Computed values

[hybrid DFT (HSE06)] CaZn2Br6·6H2O [C2/m]: calculated energy band gap = 5.02 eV
[vdW-DF2] SrSnSeO6 [P312], using the SrSnTeO6 cell parameters: lowest zone-center optical phonon frequency (negative if imaginary) = 114.8 1/cm
[DFT (PBEsol)] YNiIn [P-62m], (10-10)-plane biaxial strain: +3%, cell clamped out of plane: electronic density of states near the Fermi level (within about 0.2 eV) = 0.832 states/eV per atom, mean in-plane stress (negative in compression) = 5.479 GPa
[DFT (r2SCAN)] Hf2RuPt [Cmcm], recoil-free γ-ray resonance absorption by ruthenium-99: δ_IS (Ru, rel. to Ru metal) = -0.15 mm/s, ruthenium nuclear quadrupole coupling e²Qq = -0.43 mm/s, EFG V_zz (Ru) = -5.59 ×10²¹ V/m², η_Q(Ru) = 0.01
[r2SCAN + SOC] In(TeO3)F [P21/c], electrons as charge carriers: thermopower at 600 K for a doping level of 1e+18 cm⁻³ = -683 μV K⁻¹, thermopower at 600 K for a doping level of 1e+19 cm⁻³ = -485 μV K⁻¹, thermopower at 600 K for a doping level of 1e+20 cm⁻³ = -289 μV K⁻¹, thermopower at 600 K for a doping level of 1e+21 cm⁻³ = -108 μV K⁻¹
[DFT (r2SCAN)] Rh2IrGa8 [C2/m]: bulk modulus B_0 = 130 GPa
[PBEsol+DMFT at 600 K with a fixed double counting, paramagnetic] VCoIr [P21/m], double counting: fixed, bands: pbesol, kelvin: 600: E_g (DMFT, paramagnetic) = 0.0 eV, mass renormalisation factor within DMFT = 1.47, Sommerfeld coefficient γ per formula unit from DMFT = 15.1 mJ/(mol K²), largest long-lived local moment along one axis in paramagnetic DMFT = 0.40 μB, largest equal-time local moment ⟨m_z²⟩^(1/2) from dynamical mean-field theory (DMFT) = 1.88 μB
[DFT (LDA)] Na2Bi2O2SSe [P4mm], uniaxial ε_[001] = +1.5%, ε_⊥ = 0: elastic strain energy = 1.197 meV per atom, uniaxial stress (tension positive) = 1.351 GPa